| Crystal | Symmetry | Theory | Remark | Total magnetic moment [μB/formula unit] |
|---|---|---|---|---|
| Ga₂InPd₇ | I4/mmm, no. 139 | r2SCAN+rVV10 | - | 0.00 |
| Gd4Ir9Si5 | R-3m | PBE+U | another spin order may be lower | 28.33 |
| AlRh₂Si₂ | P-3m1, no. 164 | r2SCAN | - | 0.00 |
| LTO NiLa₂O₄ | - | SOGGA | other calculations of this phase find no net moment | 1.28 |
| Cr₄Al₃ZnMg₄S₁₆ | P2/m, no. 10 | HSE06 | the magnetic order is undecided | 0.00 |
| Ni₂PtMnW₂ | P4mm, no. 99 | HSE06 | - | 0.00 |
| wurtzite MgSe | P63mc | HSEsol | - | 0.00 |
| FeMnP₂S₆ | C2, no. 5 | rev-vdW-DF2 | another spin order may be lower | 7.81 |